First-principles data

rhombohedral SrMg3Cl8 (R-3m, #166) by r2SCAN+rVV10 → nearest neighbours (Mg–Cl) 2.50 Å, nearest neighbours (Sr–Cl) 2.88 Å
orthorhombic Sc2NiSi (Amm2, #38) by DFT (r2SCAN) → nearest neighbours (Ni–Si) 2.42 Å, nearest neighbours (Sc–Ni) 2.75 Å, nearest neighbours (Sc–Si) 2.75 Å
monoclinic Ba3Ag2Ga2 (C2/m, #12) by DFT (r2SCAN) → nearest neighbours (Ga–Ga) 2.56 Å, nearest neighbours (Ag–Ga) 2.87 Å, nearest neighbours (Ba–Ag) 3.36 Å, nearest neighbours (Ba–Ga) 3.44 Å
tetragonal Mg2Rh2Al (P4/mbm, #127) by DFT (r2SCAN) → nearest neighbours (Rh–Al) 2.42 Å, nearest neighbours (Mg–Rh) 2.68 Å
orthorhombic Nb2NiB3 (Fmmm, #69) by DFT (r2SCAN) → nearest neighbours (B–B) 1.79 Å, nearest neighbours (Ni–B) 1.98 Å, nearest neighbours (Nb–B) 2.41 Å, nearest neighbours (Nb–Ni) 2.52 Å
orthorhombic C3H4AgN3 (Pna2_1, #33) by r2SCAN+rVV10 → nearest neighbours (C–H) 1.08 Å, nearest neighbours (C–N) 1.32 Å, nearest neighbours (Ag–N) 2.21 Å
Rb2NiF4 (I4/mmm) by r2SCAN+U → nearest neighbours (Ni–F) 2.00 Å, nearest neighbours (Rb–F) 2.84 Å
Mg5Ni9P7 (P-6) by DFT (r2SCAN) → nearest neighbours (Ni–P) 2.17 Å, nearest neighbours (Mg–P) 2.57 Å
tetragonal CsCeF6 (P4_2/m, #84) by DFT (r2SCAN) → nearest neighbours (F–F) 1.95 Å, nearest neighbours (Ce–F) 2.10 Å, nearest neighbours (Cs–F) 3.00 Å
monoclinic Ho(SO4)(OH) (P2_1/c, #14) by DFT (r2SCAN) → nearest neighbours (H–O) 0.97 Å, nearest neighbours (S–O) 1.46 Å, nearest neighbours (Ho–O) 2.23 Å
trigonal RbCuCo2Br8 (P-3, #147) by r2SCAN+U+rVV10 → nearest neighbours (Co–Br) 2.36 Å, nearest neighbours (Cu–Br) 2.52 Å, nearest neighbours (Rb–Br) 3.67 Å
trigonal AcCuZnP2 (P3m1, #156) by DFT (r2SCAN) → nearest neighbours (Zn–P) 2.38 Å, nearest neighbours (Cu–P) 2.46 Å, nearest neighbours (Ac–P) 3.01 Å